{"compound": "Ca2Pd2Ge", "space_group": "Fdd2", "method": "r²SCAN", "electrical resistivity of a square nanowire 8 nm wide at 300 K (r2SCAN, with any SOC correction) [uOhm cm]": 84.1, "Drude momentum relaxation time of electrons at 300 K in r2SCAN, with any spin-orbit coupling correction included [fs]": 19.9, "ρph(77 K) from Ziman's formula (r2SCAN, with any SOC correction) [uOhm cm]": 14.35, "ħω_p (r2SCAN, incl. any SOC correction) [eV]": 1.82, "relative increase in electron-phonon resistivity with temperature at 300 K in r²SCAN (spin-orbit correction included, if any) [% per K]": 0.349, "r2SCAN electrical resistivity anisotropy ratio (max/min, including any SOC correction)": 5.05}